Calculated properties

DFT-r2SCAN gives SrCa2 in Pmmn a volume of 47.6 A^3/atom.

HSE06+SOC predicts that SrZnSn in P63/mmc has a Seebeck tensor component Saa at 300 K without doping of -14 μV/K, a Seebeck tensor component Saa at 600 K without doping of -10 μV/K, a Seebeck tensor component Saa at 900 K without doping of -2 μV/K, a Seebeck coefficient Sc of the undoped material at 300 K of -95 μV/K, a Seebeck coefficient Sc of the undoped material at 600 K of -110 μV/K and a Seebeck coefficient Sc of the undoped material at 900 K of -116 μV/K.

DFT-HSE06 predicts that the complex formed by substitutional As and substitutional S in diamond-cubic germanium in Fd-3m has a μ_spin(q = +1) of 0 μB.

r2SCAN+rVV10 predicts that Cs3CeY2Te6 in C2/m has an Y-site Vzz of 0.41 ×10²¹ V/m² and a ηQ(Y) of 0.24.

DFT-r2SCAN predicts that Sr2Pt2ZnAl in Ibam has a C11 of 77.5 GPa, a C12 of 48.4 GPa, a C13 of 55.7 GPa, a C22 of 66.5 GPa, a C23 of 48.6 GPa and a C33 of 76.5 GPa.

DFT-r2SCAN predicts that Ti8ON7 in Fm-3m has a magnetic moment of 0.00 μB/atom.

DFT-r2SCAN predicts that FeCoPt2 in Cmmm has a size of the spin moment per iron atom with spin-orbit interaction included of 3.34 μB, a size of the spin moment per cobalt atom with spin-orbit interaction included of 2.19 μB, a size of the spin moment per platinum atom with spin-orbit interaction included of 0.40 μB and a net μ_spin (SOC) of 6.08 μB per formula unit.

r2SCAN+U predicts that ZnFeSnO4 in P4122 has a ΔHf of -1.73 eV/atom.

r2SCAN+U+rVV10 predicts that RbMnSn2Br8 in P-1 has a Mn 3d projected DOS at the Fermi level (states/eV per Mn atom) of 0.14, a Sn 5s projected DOS at the Fermi level (states/eV per Sn atom) of 0.19, a Sn 5p projected DOS at the Fermi level (states/eV per Sn atom) of 0.054 and a Br 4p projected DOS at the Fermi level (states/eV per Br atom) of 0.16.

DFT-r2SCAN gives La2Ga2Ge in C2/m a La 5d orbital occupancy per atom of 2.1, an occupied La 5d band center relative to the Fermi level of -1.83 eV, a La 4f orbital occupancy per atom of 0.1, an occupied La 4f band center relative to the Fermi level of -1.50 eV, a Ga 4s orbital occupancy per atom of 1.1 and an occupied Ga 4s band center relative to the Fermi level of -6.27 eV.

DFT-HSE06 gives a randomly mixed alloy of SrHf0.625Zr0.375O3 in I4/mcm (remark: The cell didn't keep the structure that is given, since the atoms of one kind of site moved 0.35 Å together, so its values are those of a distorted form) a computed E_gap with SO coupling of 5.46 eV and a computed direct gap Eg^dir of 5.74 eV.

HSE06+SOC gives In0.125Ga0.875As0.6875P0.3125/Ge on Ge(110) a valence band step from Ge to In0.125Ga0.875As0.6875P0.3125 of -0.679 eV, a computed Eg(In0.125Ga0.875As0.6875P0.3125) of 1.434 eV and a computed Eg(Ge) of 0.716 eV.

PBE0 gives the complex formed by La replacing Al and the Al vacancy in sapphire (alumina) (remark: La_Al–v_Al(-3) may not be converged; La_Al–v_Al can rearrange into a lower defect; v_Al can rearrange into a lower defect) a binding energy Eb ((La_Al-V_Al)′′′ from La_Al× + V_Al′′′, positive means attraction) of 0.76 eV.

DFT-PBEsol gives BaZnCd3 in I4mm (on the lattice of BaZnIn3) a lowest optical phonon frequency at Γ (imaginary shown as negative) of 49.59 cm⁻¹.

r2SCAN+U gives NiNb2O4(SeO3)2 in P-1 a D_calc of 4.75 g cm⁻³ and an energy relative to competing phases of 27 meV per atom.

DFT-r2SCAN gives Pd12Ag3Al in P4/mmm a volume of 15.2 A^3/atom.